Simulation summary

Sc4SeS4 (space group I4/m)
functional: r2SCAN
volume of the conventional unit cell: 358.7 Å³
number of atoms in the cell: 18

YPtGe (space group P63mc)
functional: PBEsol
volume of the conventional unit cell (6 atoms): 115.6 Å³
volume per atom: 19.26 Å³

fcc titanium
functional: AM05
unit cell volume (4 atoms): 67.37 Å³
volume per atom: 16.84 Å³

Ga3SbAs2 (space group I-4m2, tetragonal)
functional: WC
volume of the conventional unit cell: 298.0 Å³
number of atoms in the cell: 12

ScInTe3 (space group C2/m)
functional: r2SCAN
unit-cell volume: 674.8 Å³
number of atoms in the cell: 20

Cs2MoBrCl5 (space group I4mm)
functional: r2SCAN+U+rVV10
cell volume V (Z = 2): 546.8 Å³
volume per atom: 30.38 Å³

SnSiO4 (space group I-4m2)
functional: LAK
unit cell volume: 133.8 Å³
number of formula units Z: 2
volume per atom: 11.15 Å³

lithium barium aluminum fluoride (LiBaAlF6) (space group F-43m, cubic)
functional: PBE
unit-cell volume: 494.3 Å³
number of formula units Z: 4
volume per atom: 13.73 Å³

W2Re3O2N8H5 (space group Cm, monoclinic)
functional: r2SCAN+rVV10
unit-cell volume (Z = 2): 364.4 Å³

Zr3Rh (space group Cmcm)
functional: r2SCAN
conventional cell volume (16 atoms): 333.8 Å³

GaB3N3As (space group P3m1)
functional: vdW-DF-cx
unit cell volume: 74.25 Å³
number of formula units Z: 1

fcc chromium dihydride
functional: PBEsol
remark: not the ground state; doubtful
conventional cell volume: 65.92 Å³
number of formula units Z: 4

Zn6S5Se (space group P3m1, trigonal)
functional: PBE+D3(BJ)
unit cell volume (12 atoms): 238.7 Å³
volume per atom: 19.89 Å³

barium scandium copper selenide (BaScCuSe3) (space group Cmcm, orthorhombic)
functional: PET-MAD-S 1.6 (machine-learned potential)
volume of the conventional unit cell: 580.2 Å³
number of atoms in the cell: 24

Sr9B8O2N12S5 (space group C2)
functional: r2SCAN+rVV10
unit cell volume (Z = 2): 1207 Å³
volume per atom: 16.76 Å³

C10H6Se2 (space group P-1, triclinic)
functional: r2SCAN+D3(BJ)
unit cell volume: 418.7 Å³
number of atoms in the cell: 36

CaZrN2 (space group R-3m)
functional: PET-OMAD-S (machine-learned potential)
unit cell volume (hexagonal axes): 155.7 Å³
number of formula units Z: 3

L11 PtCu (space group R-3m)
functional: r2SCAN
volume of the unit cell (hexagonal axes, Z = 3): 81.92 Å³

Fe3CoPt2 intermetallic (space group C2/m, monoclinic)
functional: SevenNet-0 (machine-learned potential)
unit cell volume: 155.1 Å³
number of formula units Z: 2
volume per atom: 12.92 Å³

Sn2S3 (space group P-3m1)
functional: LDA
unit-cell volume (5 atoms): 111.6 Å³

Na2MgC2O6 (space group R-3m)
functional: PBEsol
unit cell volume (hexagonal axes): 351.0 Å³
number of atoms in the cell: 33

Hf6NiGa2 intermetallic (space group P-62m, hexagonal)
functional: PET-OMat-S (machine-learned potential)
unit-cell volume (Z = 1): 174.3 Å³
volume per atom: 19.37 Å³

BaCu2Se2 (space group I4/mcm)
functional: r2SCAN+rVV10
unit cell volume (Z = 4): 486.8 Å³
volume per atom: 24.34 Å³

magnesium cadmium selenide (MgCd2Se3) (space group P6_3mc, hexagonal)
functional: r2SCAN
conventional cell volume (12 atoms): 336.1 Å³